Ca3BN2I3 (R32)
functional: r2SCAN + spin-orbit coupling
E_g (r2SCAN+SOC): 4.11 eV